When rhombohedral SrLa$_{2}$PbO$_{6}$ (R$\bar{3}$, rhombohedral) is calculated with SevenNet-l3i5 (machine-learned potential), the V/N is 17.2 Å³ per atom.
When hole carriers in tetragonal ordered Cd$_{0.75}$Zn$_{0.25}$Te (I$\bar{4}$2m, tetragonal) is calculated with r2SCAN with spin–orbit coupling, the thermopower at 900 K for a doping level of 1e+18 cm⁻³ is 618 μV K⁻¹, the thermopower at 900 K for a doping level of 1e+19 cm⁻³ is 424 μV K⁻¹, the thermopower at 900 K for a doping level of 1e+20 cm⁻³ is 234 μV K⁻¹ and the thermopower at 900 K for a doping level of 1e+21 cm⁻³ is 92 μV K⁻¹.
When rhombohedral CuAsO$_{3}$ (R$\bar{3}$, rhombohedral) is calculated with DFT-HSE06, the calculated bandgap energy is 0.82 eV.
We ran r2SCAN+rVV10 on KCu2IBr2 (P21/m) and found that its average QTAIM atomic volume of K is 22.1 Å³, its average QTAIM atomic volume of Cu is 13.6 Å³, its average QTAIM atomic volume of I is 43.0 Å³ and its average QTAIM atomic volume of Br is 35.2 Å³.
We ran DFT-r2SCAN on tetragonal CrRh$_{3}$Pt$_{12}$ (P4/mmm, tetragonal) and found that its saturation magnetization is 0.11 T and its spin polarization ratio at the Fermi level is -15 %.
When monoclinic Ni$_{2}$In$_{9}$ (P2/m, monoclinic) is calculated with DFT-r2SCAN, the real part of the dielectric function at 633 nm is -21 and the imaginary part of the relative permittivity at 633 nm is 25.
When hexagonal MnPtAl (P6$_{3}$/mmc, hexagonal) is calculated with DFT-PBEsol, the 300 K current-weighted mean free path of conduction electrons is 12 nm and the current polarization (j$_{maj}$ − j$_{min}$)/(j$_{maj}$ + j$_{min}$) is 53 %.
When hexagonal La$_{3}$CoGa$_{5}$ (P$\bar{6}$2m, hexagonal) is calculated with DFT-r2SCAN, the product of resistivity and electron mean free path along the least favourable axis is 44.7 ×10⁻¹⁶ Ω m².
When the Hg$_{x}$Mg$_{1-x}$Se (x = 0.625)–ZnTe heterointerface grown on Hg$_{0.625}$Mg$_{0.375}$Se(110) is calculated with HSE06 with spin–orbit coupling, the CBM of ZnTe relative to Hg$_{0.625}$Mg$_{0.375}$Se is 1.678 eV, the VBM of Hg$_{0.625}$Mg$_{0.375}$Se relative to ZnTe is -0.627 eV, the calculated band gap of Hg$_{0.625}$Mg$_{0.375}$Se is 0.946 eV and the calculated band gap of ZnTe is 1.997 eV.
We ran r2SCAN with HSE06 band edges on the Li$_{Sr}$ defect in orthorhombic Sr(OH)$_{2}$ (Pnma, orthorhombic) (remark: further charges may be stable) and found that its no. of unpaired electrons for defect charge 0 is 1 and its no. of unpaired electrons for defect charge -1 is 0.00.
We ran r2SCAN+rVV10 on triclinic C$_{18}$H$_{14}$Cl$_{2}$N$_{2}$Zn (P$\bar{1}$, triclinic) and found that its effective mass of holes at 13° to the a-axis is 4.4 m_e and its effective hole mass 10° away from the [01$\bar{1}$] direction is 17 m_e.
We ran r2SCAN+rVV10 on monoclinic MnTiTe$_{4}$ (C2/m, monoclinic) and found that its Fermi-level density of states g(E$_{F}$) in the presence of SOC is 0.40 per eV per atom.
When the Se$_{i}$ defect in stibnite-type BiSbSe$_{3}$ is calculated with r2SCAN+rVV10 with HSE06 band edges (remark: further charges may be stable), the no. of unpaired electrons for defect charge +4 is 0.00, the no. of unpaired electrons for defect charge +3 is 1, the no. of unpaired electrons for defect charge +2 is 0.00, the no. of unpaired electrons for defect charge 0 is 0.00 and the no. of unpaired electrons for defect charge -2 is 0.00.
We ran r2SCAN+U and HSE06 on monoclinic ZnFeO(PO$_{4}$) (Cc, monoclinic) and found that its highest polar LO phonon frequency is 1144 1/cm.
When triclinic PdB$_{2}$S$_{4}$O$_{16}$ (P$\bar{1}$, triclinic) is calculated with r2SCAN+rVV10, the monolayer thickness excluding van der Waals radii is 5.42 angstrom, the bulk interlayer spacing is 5.16 angstrom and the shortest interatomic distance between layers is 2.79 angstrom.
We ran DFT-r2SCAN on Pd(SeO3)2 (P21/c) and found that its hole effective mass perpendicular to the bc plane is 1.8 m_e, its hole effective mass along the b axis is 4.2 m_e and its hole effective mass along the c axis is 6.3 m_e.
We ran r2SCAN with HSE06 band edges on Si vacancy in Be2GeSiP4 (I-4) (in the growth that favours it most) and found that its defect formation energy at the valence band maximum (q = +2) is 1.59 eV, its defect formation energy at the valence band maximum (q = +1) is 1.70 eV, its defect formation energy at the valence band maximum (q = 0) is 2.23 eV and its defect formation energy at the valence band maximum (q = -1) is 4.53 eV.
We ran r2SCAN+rVV10 on LiBC (P63/mmc) (temperature: 300) and found that its r2SCAN BTE lattice thermal conductivity along c at 300 K is 27.84 W m⁻¹ K⁻¹.
We ran DFT-r2SCAN on Bi(TeO3)F (Pca21) (remark: signs depend on the cell's orientation) and found that its electronic contribution to the Pockels coefficient r$_{13}$ is -0.41 pm/V, its electronic contribution to the Pockels coefficient r$_{23}$ is -0.16 pm/V, its electronic contribution to the Pockels coefficient r$_{33}$ is -1.23 pm/V, its electronic contribution to the Pockels coefficient r$_{51}$ is -0.45 pm/V and its electronic contribution to the Pockels coefficient r$_{42}$ is -0.17 pm/V.
We ran r2SCAN+U+rVV10 on trigonal Rb$_{3}$MoCl$_{6}$ (P$\bar{3}$1c, trigonal) and found that its total magnetic moment per atom is 0.30 μB per atom.
We ran DFT-r2SCAN on monoclinic Au$_{6}$Ge$_{2}$Sb (C2/m, monoclinic) and found that its bare Drude plasma energy is 6.48 eV, its lowest principal unscreened plasma frequency is 6.32 eV, its lowest plasmon energy is 9.79 eV, its −ε$_{1}$/ε$_{2}$ at 633 nm is 1.2, its fraction of incident sunlight absorbed by an opaque specimen is 20 % and its T$_{vis}$ of a 10 nm film is 17 %.
We ran r2SCAN+rVV10 on Cs2At2Cl5 (C2/m) and found that its E$_{f}$ is -1.26 eV per atom.
We ran DFT (LDA) on tetragonal CuAuIn$_{4}$ (P4/mmm, tetragonal) (remark: doubtful) and found that its formation energy referenced to the Fm$\bar{3}$m phases of AuIn$_{2}$ and CuIn$_{2}$ is -2.180 meV/atom.
When tetragonal WCo$_{2}$Ni (P4/mmm, tetragonal) is calculated with DFT-r2SCAN, the Co-site μ$_{spin}$ magnitude (incl. SOC) is 0.89 Bohr magnetons.
When hexagonal Ba$_{5}$Zn$_{5}$In (P$\bar{6}$m2, hexagonal) is calculated with DFT-r2SCAN, the λ$_{dip}$ (reflectance) is 480 nm and the reflectivity at the dip wavelength is 38 %.
We ran HSE06 with spin–orbit coupling on n-type carriers in rhombohedral CdSnAsP (R3m, rhombohedral) and found that its thermopower at 300 K for a doping level of 1e+18 cm⁻³ is -51 μV K⁻¹, its thermopower at 300 K for a doping level of 1e+19 cm⁻³ is -129 μV K⁻¹ and its thermopower at 300 K for a doping level of 1e+20 cm⁻³ is -26 μV K⁻¹.
We ran DFT-r2SCAN on monoclinic Sc$_{5}$ZrN$_{4}$ (C2/m, monoclinic) and found that its total magnetic moment per atom is 0.00 μB per atom.
When the Mössbauer hyperfine parameters of 151Eu in hexagonal CsEuS$_{2}$ (P6$_{3}$/mmc, hexagonal) is calculated with r2SCAN+rVV10, the Eu Mössbauer isomer shift with respect to EuF$_{3}$ is -2.1 mm/s.
When hexagonal Mn$_{3}$Ni (P6$_{3}$/mmc, hexagonal) is calculated with DFT-r2SCAN, the V/N is 13.0 Å³ per atom.
When La2LuSi2 (P4/mbm) is calculated with DFT-r2SCAN, the real part of the dielectric function at 633 nm is 5.1 and the imaginary part of the relative permittivity at 633 nm is 17.
We ran DFT-r2SCAN on Lu2O2S (P-3m1) and found that its E$_{f}$ is -3.46 eV per atom.
When the crystalline Mo$_{3}$VN$_{4}$–HfO$_{2}$ interface is calculated with r2SCAN with HSE06 band edges (remark: a learned potential made the glass; doubtful), the φ$_{Bp}$ is 4.03 eV.